CaLa₂S₂F₄ in I4/mmm, tetragonal, at 300 K | r2SCAN | κ_lat 3.8 W/(m K) | lattice thermal conductivity κ_pure of isotopically pure material 3.8 W/(m K) | phonon thermal conductivity for a grain size of 100 nm 2.8 W/(m K) | lattice thermal diffusivity 1.7 mm²/s | CV/V 2.18 MJ/(m³ K) | heat-capacity-weighted anharmonic linewidth (% of frequency) 3.0
Ca2InSbO6 in P21/c, at 300 K | r2SCAN | lattice thermal conductivity along the a axis 5.0 W/(m K) | lattice thermal conductivity along the b axis 4.9 W/(m K) | c-axis lattice thermal conductivity 5.2 W/(m K)
ordered Cd₀.₂₅Zn₀.₇₅Se in Amm2, orthorhombic, at 300 K | r²SCAN+rVV10 | κ_lat 6.8 W/(m K) | lattice thermal conductivity κ_pure of isotopically pure material 7.0 W/(m K) | phonon thermal conductivity for a grain size of 100 nm 3.8 W/(m K) | lattice thermal diffusivity 4.1 mm²/s | CV/V 1.65 MJ/(m³ K) | heat-capacity-weighted anharmonic linewidth (% of frequency) 1.5
2H-AlP, at 300 K | r2SCAN | lattice thermal conductivity along the a axis 98 W/(m K) | lattice thermal conductivity along the b axis 98 W/(m K) | c-axis lattice thermal conductivity 91 W/(m K) [experiment: AlP (cubic, F-43m): thermal conductivity = 92 W/(m K); AlP (sphalerite, F-43m): thermal conductivity = 92 W/(m K) (300 K)]
hexagonal Ti₅Si₃, at 600 K | r2SCAN (remark: metallic, and in good metals electrons carry most of the heat; by r2SCAN, their part is 16 W/(m K) at 300 K; the lattice part leaves out scattering by electrons, so may be too high) | lattice thermal conductivity along the a axis 6.7 W/(m K) | lattice thermal conductivity along the b axis 6.7 W/(m K) | c-axis lattice thermal conductivity 9.3 W/(m K)
Gd₂SiO₅ in C2/c, monoclinic, at 300 K | r2SCAN | lattice thermal conductivity along the a axis 3.1 W/(m K) | lattice thermal conductivity along the b axis 3.1 W/(m K) | c-axis lattice thermal conductivity 3.2 W/(m K) [experiment: Gd2SiO5 (monoclinic P, P21/c): thermal conductivity = 3 W/(m K) (single crystal); Gd2SiO5 (monoclinic, P21/c): thermal conductivity = 4.5 W/(m K) (single crystal, 303 K, undoped)]
SrAlON in Pca2₁, orthorhombic, at 300 K | r2SCAN | lattice thermal conductivity along the a axis 3.5 W/(m K) | lattice thermal conductivity along the b axis 2.7 W/(m K) | c-axis lattice thermal conductivity 4.7 W/(m K)
La₆Sb₄O₁₂Se₃ in Fd3̄m, cubic, at 300 K | r2SCAN | κ_lat 1.3 W/(m K) | lattice thermal conductivity κ_pure of isotopically pure material 1.3 W/(m K) | phonon thermal conductivity for a grain size of 100 nm 1.1 W/(m K) | lattice thermal diffusivity 0.66 mm²/s | CV/V 1.91 MJ/(m³ K) | heat-capacity-weighted anharmonic linewidth (% of frequency) 4.1
SrZrWO₆ (strontium zirconium tungsten oxide) in P3̄1c, trigonal, at 300 K | r2SCAN | lattice thermal conductivity along the a axis 3.8 W/(m K) | lattice thermal conductivity along the b axis 3.8 W/(m K) | c-axis lattice thermal conductivity 2.3 W/(m K)
AuOCl in R3̄, rhombohedral, at 300 K | r2SCAN | lattice thermal conductivity along the a axis 3.7 W/(m K) | lattice thermal conductivity along the b axis 3.7 W/(m K) | c-axis lattice thermal conductivity 3.6 W/(m K)
AlSiO₃(OH) in P2₁/c, monoclinic, at 600 K | r2SCAN | κ_lat 7.7 W/(m K) | lattice thermal conductivity κ_pure of isotopically pure material 7.7 W/(m K) | phonon thermal conductivity for a grain size of 100 nm 6.7 W/(m K) | lattice thermal diffusivity 1.8 mm²/s | CV/V 4.29 MJ/(m³ K) | heat-capacity-weighted anharmonic linewidth (% of frequency) 2.6
Na₂YbGeO₄ in I4̄2m, tetragonal, at 600 K | r2SCAN | κ_lat 2.9 W/(m K) | lattice thermal conductivity κ_pure of isotopically pure material 2.9 W/(m K) | phonon thermal conductivity for a grain size of 100 nm 2.3 W/(m K) | lattice thermal diffusivity 1.1 mm²/s | CV/V 2.61 MJ/(m³ K) | heat-capacity-weighted anharmonic linewidth (% of frequency) 5.0
Na4ScSbO6 in C2, at 300 K | r2SCAN | lattice thermal conductivity along the a axis 6.2 W/(m K) | lattice thermal conductivity along the b axis 5.3 W/(m K) | c-axis lattice thermal conductivity 4.5 W/(m K)
La₂Ni₂O₅ (lanthanum nickel oxide) in P4₂/m, tetragonal, at 300 K | r²SCAN+U | κ_lat 10 W/(m K) | lattice thermal conductivity κ_pure of isotopically pure material 10 W/(m K) | phonon thermal conductivity for a grain size of 100 nm 5.9 W/(m K) | lattice thermal diffusivity 4.0 mm²/s | CV/V 2.52 MJ/(m³ K) | heat-capacity-weighted anharmonic linewidth (% of frequency) 1.0
AgGaSnSe₄ (silver gallium tin selenide) in I4̄, tetragonal, at 300 K | r²SCAN+rVV10 | lattice thermal conductivity along the a axis 2.0 W/(m K) | lattice thermal conductivity along the b axis 2.0 W/(m K) | c-axis lattice thermal conductivity 2.2 W/(m K)
Sr₂PdF₆ (strontium palladium fluoride) in Cmce, orthorhombic, at 300 K | r2SCAN | lattice thermal conductivity along the a axis 3.3 W/(m K) | lattice thermal conductivity along the b axis 3.5 W/(m K) | c-axis lattice thermal conductivity 3.3 W/(m K)